Calculated properties

Calculations on TiTaMoRh (F-43m) with r2SCAN yield a reflectance at 450 nm of 65 %, a reflectance at 550 nm of 66 %, a reflectance at 633 nm of 57 % and a reflectance at 650 nm of 57 %.
Calculations on Cs3BiBr6 (P42/m) with r2SCAN+rVV10 yield an average Bader volume of Cs of 38.2 Å^3, an average Bader volume of Bi of 21.6 Å^3 and an average Bader volume of Br of 40.7 Å^3.
With r2SCAN, we obtain for WFe2Ni (I-4m2) an Im ε_inter at ħω = 0.5 eV of 43, an Im ε_inter at ħω = 0.75 eV of 38, an Im ε_inter at ħω = 1 eV of 33, an Im ε_inter at ħω = 1.25 eV of 33, an Im ε_inter at ħω = 1.5 eV of 30 and an Im ε_inter at ħω = 2 eV of 30.
With r2SCAN + spin-orbit coupling, we obtain for La6Ge3S14 (P3) an intrinsic Seebeck coefficient at 900 K of -390 uV/K.
Calculations on Y3SbAsSe (C2) with revTPSS (remark: doubtful: it includes the strain energy of another functional's geometry) yield a formation energy referenced to the Immm phases of Y3Sb2Se and Y3As2Se of 15.43 meV per atom.
With r2SCAN+rVV10 with HSE06 band edges, we obtain for a F-for-Se substitution in RbAgSe4 (P212121) (Wyck. 4a, frac. coords. 0.19 0.86 0.1, most defect-favoring growth limit) (remark: further charges may be stable) a charge-state +1 formation energy (EF at the VB maximum) of 1.43 eV, a charge-state 0 formation energy (EF at the VB maximum) of 1.80 eV and a charge-state -1 formation energy (EF at the VB maximum) of 2.70 eV.
With PBEsol, we obtain for Zr3HfCN3 (Amm2) a frequency of the lowest Γ-point optical mode (negative values denote imaginary frequencies) of 131.9 1/cm, a total EPC strength λ of 0.515 and an electronic mean free path ℓ at 300 K of 7.624 nm.
With HSE06, we obtain for Ti on Sn's site in amorphous SnO2 (mean over sites) (remark: this method missed its lab check; a learned potential made the glass; only 1 of 6 sites gave a value) an unrelaxed charge transition level from E_VBM, 0 → +1 in the 0 geometry of -0.20 eV and an E_CBM − ε_vert(0→+1) of 2.62 eV.
With r2SCAN+U, we obtain for ZnNiVO4 (Imma) a Curie point Tc of 26 K, a mean-field estimate of the ordering temperature of 52 K, a ΘCW of 44 K, an energy span of the magnon dispersion of 46 meV, a spin-wave stiffness of 12 meV Å² and an Aex of 0.20 pJ/m.
With r2SCAN+rVV10 with HSE06 band edges, we obtain for a Sn-for-In substitution in Ag2InGaTe4 (I-4) an emission FWHM at 300 K for hole capture in charge state 0 of 0.23 eV.
With HSE06, we obtain for a Si-on-O antisite defect in Ca3SiO (Imma) a transition level ε(2-/-) measured from the VBM of 0.48 eV and a transition level ε(2-/-) measured down from the CBM of 0.11 eV.
Calculations on La3SbO7 (P-1) with r2SCAN yield a ΔE_hull of 16 meV per atom, a cohesive energy of the solid of 6.25 eV/atom, a theoretical density of 6.41 g/cc and a formation enthalpy with spin-orbit coupling of -3.139 eV/atom.